DFT results

r²SCAN+rVV10 run on MgHgSn2P4 (I-4) finished: nearest neighbours (Sn–P) = 2.51 Å, nearest neighbours (Mg–P) = 2.53 Å, nearest neighbours (Hg–P) = 2.56 Å
DFT (r2SCAN) run on MgHg (Pm-3m) finished: nearest neighbours (Mg–Hg) = 2.99 Å
DFT (r2SCAN) run on Ce3Pr5N8 (R-3m) finished: nearest neighbours (Ce–N) = 2.52 Å, nearest neighbours (Pr–N) = 2.58 Å
DFT (r2SCAN) run on Ca2AuGa3 (Fmmm) finished: nearest neighbours (Ga–Ga) = 2.56 Å, nearest neighbours (Au–Ga) = 2.60 Å, nearest neighbours (Ca–Ga) = 3.16 Å, nearest neighbours (Ca–Au) = 3.17 Å
DFT (r2SCAN) run on YSc2Zr3N6 (C2/m) finished: nearest neighbours (Zr–N) = 2.23 Å, nearest neighbours (Sc–N) = 2.30 Å, nearest neighbours (Y–N) = 2.36 Å
DFT (r2SCAN) run on Zr4PN2S (P-6m2) finished: nearest neighbours (Zr–N) = 2.30 Å, nearest neighbours (Zr–P) = 2.66 Å, nearest neighbours (Zr–S) = 2.67 Å
r²SCAN+rVV10 run on Rb2KAlAs2 (Ibam) finished: nearest neighbours (Al–As) = 2.54 Å, nearest neighbours (K–As) = 3.25 Å, nearest neighbours (Rb–As) = 3.40 Å
DFT (r2SCAN) run on SrLaAgGe (F-43m) finished: nearest neighbours (La–Ag) = 3.30 Å, nearest neighbours (Sr–Ag) = 3.30 Å, nearest neighbours (Sr–Ge) = 3.30 Å
DFT (r2SCAN) run on CuP4N7 (Pmn21) finished: nearest neighbours (P–N) = 1.56 Å, nearest neighbours (Cu–N) = 1.96 Å
DFT (r2SCAN) run on RuPd4Pt15 (P4/mmm) finished: nearest neighbours (Pt–Pt) = 2.75 Å, nearest neighbours (Ru–Pt) = 2.75 Å, nearest neighbours (Pd–Pt) = 2.78 Å
r²SCAN+U run on SrCoF4 (Ama2) finished: nearest neighbours (Co–F) = 1.96 Å, nearest neighbours (Sr–F) = 2.47 Å
r²SCAN+rVV10 run on Cs2La10Co2I17 (C2/m) finished: nearest neighbours (La–Co) = 2.36 Å, nearest neighbours (La–I) = 3.17 Å, nearest neighbours (Cs–I) = 4.08 Å
DFT (r2SCAN) run on SrCu2GeS4 (Pmn21) finished: nearest neighbours (Ge–S) = 2.22 Å, nearest neighbours (Cu–S) = 2.30 Å, nearest neighbours (Sr–S) = 2.85 Å
DFT (r2SCAN) run on CoAs (Pnma) finished: nearest neighbours (Co–As) = 2.30 Å
r²SCAN+U run on Ca2Fe22O33 (P1) finished: nearest neighbours (Fe–O) = 1.88 Å, nearest neighbours (Ca–O) = 2.29 Å
r²SCAN+rVV10 run on CaPu2Br6 (C2/m) finished: nearest neighbours (Ca–Br) = 2.88 Å, nearest neighbours (Pu–Br) = 2.98 Å
r²SCAN+rVV10 run on CsTlHgBr6 (P312) finished: nearest neighbours (Tl–Br) = 2.76 Å, nearest neighbours (Hg–Br) = 2.81 Å, nearest neighbours (Cs–Br) = 3.56 Å
r²SCAN+rVV10 run on C26H18Cl2N2Pd (P-1) finished: nearest neighbours (H–C) = 1.08 Å, nearest neighbours (N–C) = 1.35 Å, nearest neighbours (C–C) = 1.37 Å, nearest neighbours (N–Pd) = 2.05 Å, nearest neighbours (Pd–Cl) = 2.32 Å
DFT (r2SCAN) run on KMgPO4 (P21/c) finished: nearest neighbours (P–O) = 1.53 Å, nearest neighbours (Mg–O) = 1.92 Å, nearest neighbours (K–O) = 2.62 Å
r²SCAN+rVV10 run on Gd2NBr2 (P-3m1) finished: nearest neighbours (Gd–N) = 2.50 Å, nearest neighbours (Gd–Br) = 2.90 Å
DFT (r2SCAN) run on HfTa2Nb3 (P4/mmm) finished: nearest neighbours (Ta–Nb) = 2.82 Å, nearest neighbours (Hf–Nb) = 2.99 Å
r²SCAN+U run on Rb3CeY2O6 (C2/m) finished: nearest neighbours (Y–O) = 2.32 Å, nearest neighbours (Ce–O) = 2.42 Å, nearest neighbours (Rb–O) = 2.88 Å
r²SCAN+rVV10 run on C6H6AgNO3S (P21/c) finished: nearest neighbours (N–H) = 1.02 Å, nearest neighbours (C–H) = 1.08 Å, nearest neighbours (C–C) = 1.38 Å, nearest neighbours (O–S) = 1.47 Å, nearest neighbours (Ag–N) = 2.23 Å
r²SCAN+rVV10 run on BaAgAsS3 (C2/m) finished: nearest neighbours (As–S) = 2.18 Å, nearest neighbours (Ag–S) = 2.49 Å, nearest neighbours (Ba–S) = 3.10 Å
DFT (r2SCAN) run on SrNi2Zn (R-3m) finished: nearest neighbours (Ni–Zn) = 2.41 Å, nearest neighbours (Sr–Ni) = 2.86 Å
DFT (r2SCAN) run on Nb3CoAl3Ge2 (P-62m) finished: nearest neighbours (Co–Al) = 2.40 Å, nearest neighbours (Al–Ge) = 2.57 Å, nearest neighbours (Nb–Co) = 2.64 Å
DFT (r2SCAN) run on TlRu(SO4)2 (C2/m) finished: nearest neighbours (S–O) = 1.45 Å, nearest neighbours (Ru–O) = 2.03 Å, nearest neighbours (Tl–O) = 2.98 Å
DFT (r2SCAN) run on RhTaO4 (P2/c) finished: nearest neighbours (Ta–O) = 1.93 Å, nearest neighbours (Rh–O) = 2.01 Å
r²SCAN+rVV10 run on Sn6Te3Se2S (C2/m) finished: nearest neighbours (Sn–S) = 2.94 Å, nearest neighbours (Sn–Se) = 3.00 Å, nearest neighbours (Sn–Te) = 3.13 Å
DFT (r2SCAN) run on RbAlSiO4 (P63) finished: nearest neighbours (Si–O) = 1.62 Å, nearest neighbours (Al–O) = 1.74 Å, nearest neighbours (Rb–O) = 3.04 Å
r²SCAN+rVV10 run on TaSeS (P-3m1) finished: nearest neighbours (Ta–S) = 2.47 Å, nearest neighbours (Ta–Se) = 2.60 Å
DFT (r2SCAN) run on EuNbO4 (I41/a) finished: nearest neighbours (Nb–O) = 1.87 Å, nearest neighbours (Eu–O) = 2.40 Å